DFT results

Crystal & Space group & Theory & Result \\
\hline
C10H12F2O2S & P21, no. 4 & r²SCAN+rVV10 & 3p orbital population per S atom (occupied states) 2.8; sulfur 3p band centre (filled states only, valence band top at zero) -4.66 eV; 2p orbital population per F atom (occupied states) 5.2; fluorine 2p band centre (filled states only, valence band top at zero) -5.51 eV \\
C11H9F2NO3 & P21 & r²SCAN+rVV10 & 2p orbital population per C atom (occupied states) 2.6; carbon 2p band centre (filled states only, valence band top at zero) -4.69 eV; 1s orbital population per H atom (occupied states) 0.6; hydrogen 1s band centre (filled states only, valence band top at zero) -5.16 eV; 2p orbital population per O atom (occupied states) 4.7; oxygen 2p band centre (filled states only, valence band top at zero) -3.21 eV \\
Y2PdCu3 & Fmmm & DFT-r2SCAN & 4d orbital population per Y atom (occupied states) 2.1; centre of gravity of the occupied Y 4d states with respect to the Fermi energy -2.46 eV; 4d orbital population per Pd atom (occupied states) 9.4; centre of gravity of the occupied Pd 4d states with respect to the Fermi energy -3.38 eV; 3d orbital population per Cu atom (occupied states) 9.7; centre of gravity of the occupied Cu 3d states with respect to the Fermi energy -3.14 eV \\
Sr3Au3Sn & C2/m, no. 12 & DFT-r2SCAN & 5d orbital population per Au atom (occupied states) 9.8; centre of gravity of the occupied Au 5d states with respect to the Fermi energy -4.61 eV; 5s orbital population per Sn atom (occupied states) 1.7; centre of gravity of the occupied Sn 5s states with respect to the Fermi energy -7.15 eV; 5p orbital population per Sn atom (occupied states) 3.5; centre of gravity of the occupied Sn 5p states with respect to the Fermi energy -2.32 eV \\
Zr2IrPdCu2Al2 & P-4m2, no. 115 & DFT-r2SCAN & 3d orbital population per Cu atom (occupied states) 9.7; centre of gravity of the occupied Cu 3d states with respect to the Fermi energy -3.32 eV; 3p orbital population per Al atom (occupied states) 2.5; centre of gravity of the occupied Al 3p states with respect to the Fermi energy -3.24 eV \\
RhCuAl2 & Cmme & DFT-r2SCAN & 4d orbital population per Rh atom (occupied states) 8.5; centre of gravity of the occupied Rh 4d states with respect to the Fermi energy -3.66 eV; 3d orbital population per Cu atom (occupied states) 9.7; centre of gravity of the occupied Cu 3d states with respect to the Fermi energy -4.07 eV; 3p orbital population per Al atom (occupied states) 2.3; centre of gravity of the occupied Al 3p states with respect to the Fermi energy -4.78 eV \\
Lu3Co & Pnma, no. 62 & DFT-r2SCAN & 5d orbital population per Lu atom (occupied states) 2.1; centre of gravity of the occupied Lu 5d states with respect to the Fermi energy -1.65 eV; 4f orbital population per Lu atom (occupied states) 14; centre of gravity of the occupied Lu 4f states with respect to the Fermi energy -4.80 eV; 3d orbital population per Co atom (occupied states) 8.0; centre of gravity of the occupied Co 3d states with respect to the Fermi energy -1.63 eV \\
ScHf5 & P-62m & DFT-r2SCAN & 3d orbital population per Sc atom (occupied states) 1.8; centre of gravity of the occupied Sc 3d states with respect to the Fermi energy -1.38 eV; 5d orbital population per Hf atom (occupied states) 3.1; centre of gravity of the occupied Hf 5d states with respect to the Fermi energy -1.54 eV \\
Cs2NaCoO4 & P21/m & r²SCAN+U & 5p orbital population per Cs atom (occupied states) 5.9; cesium 5p band centre (filled states only, valence band top at zero) -7.70 eV; 3d orbital population per Co atom (occupied states) 6.8; cobalt 3d band centre (filled states only, valence band top at zero) -4.21 eV; 2p orbital population per O atom (occupied states) 5.0; oxygen 2p band centre (filled states only, valence band top at zero) -2.55 eV \\
cuspidine-type Gd4Ga2O9 & - & DFT-r2SCAN & 5d orbital population per Gd atom (occupied states) 1.1; gadolinium 5d band centre (filled states only, valence band top at zero) -2.16 eV; 4f orbital population per Gd atom (occupied states) 7.1; gadolinium 4f band centre (filled states only, valence band top at zero) -2.04 eV; 4s orbital population per Ga atom (occupied states) 0.5; gallium 4s band centre (filled states only, valence band top at zero) -5.30 eV \\
C8H16CuN8Ni & P-1 & r²SCAN+rVV10 & 3d orbital population per Cu atom (occupied states) 9.3; copper 3d band centre (filled states only, valence band top at zero) -2.21 eV; 3d orbital population per Ni atom (occupied states) 8.6; nickel 3d band centre (filled states only, valence band top at zero) -2.04 eV; 2p orbital population per C atom (occupied states) 2.7; carbon 2p band centre (filled states only, valence band top at zero) -5.21 eV \\
MnRh4Ga3 & R-3m, no. 166 & DFT-r2SCAN & 4p orbital population per Ga atom (occupied states) 2.1; centre of gravity of the occupied Ga 4p states with respect to the Fermi energy -4.34 eV \\
C19H12ClN3O & P-1, no. 2 & r²SCAN+rVV10 & 2p orbital population per C atom (occupied states) 2.7; carbon 2p band centre (filled states only, valence band top at zero) -5.26 eV; 1s orbital population per H atom (occupied states) 0.7; hydrogen 1s band centre (filled states only, valence band top at zero) -6.38 eV; 2p orbital population per O atom (occupied states) 4.6; oxygen 2p band centre (filled states only, valence band top at zero) -3.96 eV \\
LiHfPd6 & P4/mmm, no. 123 & DFT-r2SCAN & 5d orbital population per Hf atom (occupied states) 2.7; centre of gravity of the occupied Hf 5d states with respect to the Fermi energy -3.15 eV; 4d orbital population per Pd atom (occupied states) 9.3; centre of gravity of the occupied Pd 4d states with respect to the Fermi energy -2.70 eV \\
MgAu2Ge & P21/m & DFT-r2SCAN & 5d orbital population per Au atom (occupied states) 9.7; centre of gravity of the occupied Au 5d states with respect to the Fermi energy -5.19 eV; 4s orbital population per Ge atom (occupied states) 1.8; centre of gravity of the occupied Ge 4s states with respect to the Fermi energy -8.59 eV; 4p orbital population per Ge atom (occupied states) 3.2; centre of gravity of the occupied Ge 4p states with respect to the Fermi energy -3.82 eV \\
C8H12CdN6O4S2 & P21/c & r²SCAN+rVV10 & 4d orbital population per Cd atom (occupied states) 10; cadmium 4d band centre (filled states only, valence band top at zero) -7.11 eV; 2p orbital population per C atom (occupied states) 2.4; carbon 2p band centre (filled states only, valence band top at zero) -5.60 eV; 2p orbital population per O atom (occupied states) 5.0; oxygen 2p band centre (filled states only, valence band top at zero) -4.65 eV \\
La2ScIr4Ga3 & P-4m2, no. 115 & DFT-r2SCAN & 5d orbital population per La atom (occupied states) 2.0; centre of gravity of the occupied La 5d states with respect to the Fermi energy -2.85 eV; 4f orbital population per La atom (occupied states) 0.2; centre of gravity of the occupied La 4f states with respect to the Fermi energy -2.01 eV; 3d orbital population per Sc atom (occupied states) 1.8; centre of gravity of the occupied Sc 3d states with respect to the Fermi energy -2.51 eV \\
C14H20N4S & P21, no. 4 & r²SCAN+rVV10 & 3p orbital population per S atom (occupied states) 4.5; sulfur 3p band centre (filled states only, valence band top at zero) -1.01 eV \\
RaHfAs2 & R-3m, no. 166 & r²SCAN+rVV10 & 5d orbital population per Hf atom (occupied states) 2.7; 4s orbital population per As atom (occupied states) 1.7; centre of gravity of the occupied As 4s states with respect to the Fermi energy -10.28 eV; 4p orbital population per As atom (occupied states) 4.3; centre of gravity of the occupied As 4p states with respect to the Fermi energy -2.29 eV \\
Y6SiTe3S2 & C2/m, no. 12 & r²SCAN+rVV10 & 4d orbital population per Y atom (occupied states) 2.1; 3p orbital population per Si atom (occupied states) 3.2; centre of gravity of the occupied Si 3p states with respect to the Fermi energy -2.22 eV; 5s orbital population per Te atom (occupied states) 1.6; centre of gravity of the occupied Te 5s states with respect to the Fermi energy -12.44 eV; 5p orbital population per Te atom (occupied states) 4.6 \\
Zr6Sb2As & Amm2 & DFT-r2SCAN & 4d orbital population per Zr atom (occupied states) 3.2; centre of gravity of the occupied Zr 4d states with respect to the Fermi energy -2.10 eV; 5s orbital population per Sb atom (occupied states) 1.4; centre of gravity of the occupied Sb 5s states with respect to the Fermi energy -10.57 eV; 5p orbital population per Sb atom (occupied states) 3.6; centre of gravity of the occupied Sb 5p states with respect to the Fermi energy -3.96 eV \\
K2NaPuF6 & P21/c, no. 14 & r²SCAN+U & 2p orbital population per F atom (occupied states) 5.6; fluorine 2p band centre (filled states only, valence band top at zero) -5.06 eV \\
Al2Si2O5(OH)4 & Cc & r²SCAN+rVV10 & 2p orbital population per O atom (occupied states) 5.1; oxygen 2p band centre (filled states only, valence band top at zero) -2.94 eV \\
YHf4N6 & Cmcm, no. 63 & DFT-r2SCAN & 4d orbital population per Y atom (occupied states) 1.4; centre of gravity of the occupied Y 4d states with respect to the Fermi energy -4.60 eV; 5d orbital population per Hf atom (occupied states) 2.1; centre of gravity of the occupied Hf 5d states with respect to the Fermi energy -5.19 eV; 2p orbital population per N atom (occupied states) 4.2; centre of gravity of the occupied N 2p states with respect to the Fermi energy -4.78 eV \\
PdC10N2H8Br2Cl2 & P-1, no. 2 & r²SCAN+rVV10 & 2p orbital population per C atom (occupied states) 2.8; carbon 2p band centre (filled states only, valence band top at zero) -5.30 eV; 4p orbital population per Br atom (occupied states) 5.0; bromine 4p band centre (filled states only, valence band top at zero) -2.48 eV; 3p orbital population per Cl atom (occupied states) 5.5; chlorine 3p band centre (filled states only, valence band top at zero) -1.64 eV \\
MnAuTe4 & C2/m, no. 12 & r²SCAN+rVV10 & 5p orbital population per Te atom (occupied states) 4.3; centre of gravity of the occupied Te 5p states with respect to the Fermi energy -3.20 eV \\
Gd3NCl6 & P-1, no. 2 & DFT-r2SCAN & 5d orbital population per Gd atom (occupied states) 1.4; gadolinium 5d band centre (filled states only, valence band top at zero) -2.41 eV; 4f orbital population per Gd atom (occupied states) 7.1; gadolinium 4f band centre (filled states only, valence band top at zero) -3.53 eV; 2p orbital population per N atom (occupied states) 4.0; nitrogen 2p band centre (filled states only, valence band top at zero) -0.57 eV \\
CaTi2O4-type Fe3O4 & - & r²SCAN+U & 3d orbital population per Fe atom (occupied states) 5.8; iron 3d band centre (filled states only, valence band top at zero) -5.76 eV; 2p orbital population per O atom (occupied states) 5.2; oxygen 2p band centre (filled states only, valence band top at zero) -4.10 eV \\
MgZnAl3 & P21/m & DFT-r2SCAN & 3d orbital population per Zn atom (occupied states) 9.9; centre of gravity of the occupied Zn 3d states with respect to the Fermi energy -8.18 eV; 3p orbital population per Al atom (occupied states) 2.5; centre of gravity of the occupied Al 3p states with respect to the Fermi energy -4.06 eV \\
Na4NiCr3Se8 & R-3m & DFT-r2SCAN & 3d orbital population per Ni atom (occupied states) 8.5; centre of gravity of the occupied Ni 3d states with respect to the Fermi energy -2.35 eV; 3d orbital population per Cr atom (occupied states) 4.7; centre of gravity of the occupied Cr 3d states with respect to the Fermi energy -2.16 eV; 4p orbital population per Se atom (occupied states) 4.8; centre of gravity of the occupied Se 4p states with respect to the Fermi energy -2.74 eV \\
LaNiPd & P-6m2, no. 187 & DFT-r2SCAN & 5d orbital population per La atom (occupied states) 2.1; centre of gravity of the occupied La 5d states with respect to the Fermi energy -2.53 eV; 4f orbital population per La atom (occupied states) 0.2; centre of gravity of the occupied La 4f states with respect to the Fermi energy -2.07 eV; 3d orbital population per Ni atom (occupied states) 8.9; centre of gravity of the occupied Ni 3d states with respect to the Fermi energy -1.59 eV \\
TlMgAlCl6 & P312, no. 149 & r²SCAN+rVV10 & 6s orbital population per Tl atom (occupied states) 2.0; thallium 6s band centre (filled states only, valence band top at zero) -2.66 eV; 6p orbital population per Tl atom (occupied states) 0.7; 3p orbital population per Al atom (occupied states) 1.6; 3p orbital population per Cl atom (occupied states) 5.5; chlorine 3p band centre (filled states only, valence band top at zero) -2.02 eV \\